crystal, space group, system, functional, result, lab value
Pb3GeS4, P213, -, "a learned potential, harmonic, on a structure that the potential relaxed and DFT didn't", edge ratio ν_high/ν_low of the lowest-lying vibrational band gap predicted by an ML potential (1 for a gapless spectrum) 1.16; ZPE (MLIP) 26.9 meV atom⁻¹; vibrational entropy at 298 K by a learned potential 324.0 J/(mol K), -
K2Al2As2O7, P-3m1, -, "a learned potential, harmonic, at constant volume, on a structure that the potential relaxed and DFT didn't", "lattice specific heat Cv at 298 K (harmonic phonons, ML potential) 238 J/(mol K)", -
LaNi4Cu, P6/mmm, "double counting: fixed, kelvin: 600", "PBEsol+DMFT at 600 K with a fixed double counting, paramagnetic", charge gap of the paramagnetic DMFT solution 0.0 eV; effective mass enhancement from dynamical mean-field theory 1.7; Sommerfeld parameter γ per f.u. in dynamical mean-field theory (DMFT) 34.2 mJ/(mol K²); largest long-lived local moment along one axis in paramagnetic DMFT 0.2 μ_B; largest unscreened (instantaneous) local moment along one axis within DMFT 1.02 μ_B, "LaNi4Cu (Haucke compound, P6/mmm): band gap = 0 eV (a metal, no gap), Sommerfeld coefficient = 31.8 mJ/(mol K²) (polycrystal, low-temperature calorimetry)"
Li2CaBeN2, R-3m, -, "a learned potential, harmonic, on a structure that the potential relaxed and DFT didn't", edge ratio ν_high/ν_low of the lowest-lying vibrational band gap predicted by an ML potential (1 for a gapless spectrum) 1.02; ZPE (MLIP) 79.6 meV atom⁻¹; vibrational entropy at 298 K by a learned potential 93.0 J/(mol K), -
Cu4PS, P4/mmm, -, "PBEsol, quasi-harmonic to first order, at constant pressure, with the electrons' part, if any", molar heat capacity Cp at 300 K using the PBEsol functional 147.6 J/(mol K), -
delta-NbH2, -, -, "PBEsol, quasi-harmonic to first order, at constant pressure", molar heat capacity Cp at 300 K using the PBEsol functional 29.4 J/(mol K), -
LiBa2NpO6, I4/m, element: Np, harmonic phonons in HSE06 (as a correction to r²SCAN's), upper edge divided by lower edge of the lowest-frequency gap in the HSE06 phonon spectrum (set to 1 without a gap) 1.03; zero-point vibrational energy calculated with HSE06 50.2 meV atom⁻¹; HSE06 vibrational entropy S_vib at 298 K 277 J/(mol K); harmonic vibrational specific heat Cv at T = 298 K calculated with HSE06 209 J/(mol K); average vibrational frequency of Np (HSE06) 183 cm-1; HSE06-calculated mean force constant of the neptunium sublattice 920 N/m, -
Mo3Al2Si4, C222, -, "PBEsol, harmonic", "PBEsol first phonon gap edge ratio (upper/lower, 1 if gapless) 1; E_ZPE from PBEsol phonons 51.9 meV atom⁻¹; S_vib (298 K, PBEsol) 188.1 J/(mol K); constant-volume heat capacity at 298 K (PBEsol, harmonic approximation) 191.7 J/(mol K)", -